Q: What does EAM (force field) give for WFe5 [P-62m]?
A: The second-order elastic constant C11 is 58.58 GPa, the second-order elastic constant C12 is 304.5 GPa, the second-order elastic constant C13 is 55.30 GPa, the second-order elastic constant C33 is 227.6 GPa and the second-order elastic constant C44 is 13.85 GPa.

Task: estimate the r2SCAN result for SrFe4Si6 (strontium iron silicide) [I-42m, No. 121].
Answer: principal component of the electric field gradient at the strontium site 7.61 ×10²¹ V/m², asymmetry parameter of the electric field gradient at Sr 0.12, magnitude of e²qQ/h at the Sr site 56.1 MHz, highest pure quadrupole resonance frequency of strontium 9.34 MHz, principal component of the electric field gradient at the iron site -5.60 ×10²¹ V/m² and asymmetry parameter of the electric field gradient at Fe 0.47

Q: What does r²SCAN+rVV10 give for MgHPO3·6H2O [R3, No. 146]?
A: The G is 13.1 GPa, the Young modulus is 35.4 GPa, the negative ratio of transverse to axial strain is 0.35, the crystallographic density Dx is 1.77 g/cc, the modulus of hydrostatic compression is 36.4 GPa and the Ranganathan–Ostoja-Starzewski anisotropy index is 0.81.

Task: estimate the MACE-MPA-0 (machine-learned potential) result for Li4CdP2 [R-3m].
Answer: volume per atom 19.2 Å³ per atom

Experiment gives PbSe (Fm-3m) a band gap of 0.26 eV (halite, 298 K).
Q: What does HSE06 give for B1 PbSe?
A: The calculated electronic band gap is 0.78 eV.

Task: estimate the r²SCAN+rVV10 result for CsBi [P21/c].
Answer: convex hull distance ΔE_hull 0.0 meV per atom, E_coh 2.20 eV/atom, crystallographic density Dx 5.89 g/cc and heat of formation with spin-orbit effects included -0.556 eV/atom

In experiments on YB6 (Pm-3m), the Debye temperature is 922 K.
Task: estimate the optB86b-vdW result for YB6 (yttrium boride) [Pm-3m, No. 221].
Answer: vL 8.53 km s⁻¹, transverse sound velocity 4.51 km s⁻¹ and ΘD 626 K

Task: estimate the r2SCAN result for the Sc-Ir-Al compound ScIr3Al2 [P4/mmm, No. 123].
Answer: principal component of the electric field gradient at the scandium site 0.56 ×10²¹ V/m², asymmetry parameter of the electric field gradient at Sc 0.00, magnitude of e²qQ/h at the Sc site 3.00 MHz, highest pure quadrupole resonance frequency of scandium 0.644 MHz, principal component of the electric field gradient at the aluminum site -0.44 ×10²¹ V/m² and asymmetry parameter of the electric field gradient at Al 0.00

Q: What does r2SCAN give for the Sr-Ni-Ga compound SrNiGa6 [P4/mmm, No. 123]?
A: The G is 40.5 GPa, the Young modulus is 103 GPa, the negative ratio of transverse to axial strain is 0.27, the crystallographic density Dx is 6.41 g/cc, the modulus of hydrostatic compression is 75.6 GPa and the Ranganathan–Ostoja-Starzewski anisotropy index is 0.12.

Task: estimate the r2SCAN result for the Ba-In-Sn compound Ba2InSn2 [C2/m, No. 12].
Answer: solar-weighted absorptance of an optically thick sample 51 %, VLT (10 nm film) 21 %, hyperbolic bandwidth 0.00 eV and average interband ε₂ between 800 and 2500 nm 18

Q: What does r2SCAN give for the Mg-Nb-Ni-Sn compound MgNbNi2Sn2 [R3m, No. 160]?
A: The magnitude of e²qQ/h at the Nb site is 19.1 MHz and the highest pure quadrupole resonance frequency of niobium is 3.18 MHz.

Task: estimate the r2SCAN result for Cu2NiPSe4 [P1].
Answer: crystallographic density Dx 5.46 g/cc